Calculated properties

crystal & symmetry & system & method & remark & surface energy γ [J/m^2] \\
\hline
tetragonal CsN$_3$(100) surface & - & - & r2SCAN & - & 0.17 \\
Cu2ZnSnS4 & Pmn21 & (210) surface, ending in Cu2ZnSnS4 over Cu2ZnSnS4 & r2SCAN & - & 0.49 \\
Ag$_9$Ba(20$\bar{1}$) surface & C2/m & - & PBEsol & - & 0.80 \\
GaIn$_2$N$_3$(310) surface & Cmc2$_1$ & - & r2SCAN+rVV10 & - & 1.76 \\
AgCo3Ru4O12 & Im-3 & (301) surface & r2SCAN & - & 1.54 \\
ZnZr$_2$N(001) surface & Cmcm & ZnZr2N-terminated, with ZnZr2N beneath & r2SCAN & - & 1.71 \\
V$_2$HfN$_3$(001) surface & Immm & - & r2SCAN & - & 1.52 \\
TiTa6W5 & Immm & (001) surface, 20.5 Å film & r2SCAN & - & 3.01 \\
AlLa$_5$Si$_2$O$_{13}$(010) surface & Pm & - & r2SCAN & - & 0.97 \\
Ga$_3$Dy(221) surface & Pm$\bar{3}$m & - & r2SCAN & - & 0.91 \\
SnInAu$_2$Ba(110) surface & P4/nmm & thickness t = 7.3 Å & r2SCAN+SOC & doubtful: it includes the strain energy of another functional's geometry & 0.69 \\
half-Heusler SnAuMg(211) surface & - & - & r2SCAN & - & 0.96 \\
ZnTiN2 & Cm & (010) surface & r2SCAN+rVV10 & - & 1.63 \\
AuGaTe3 & P-1 & (010) surface, 12.8 Å film & PET-OMat-S+D3(BJ) (machine-learned potential) & - & 0.43 \\
TaSi$_2$(103) surface & I4/mmm & - & r2SCAN & - & 2.03 \\
C24H32CuN4O6 & P-1 & (011) surface, ending in H (out of 3 H) over 2 H (out of 3 H) and 2 H & r2SCAN+rVV10 & - & 0.19 \\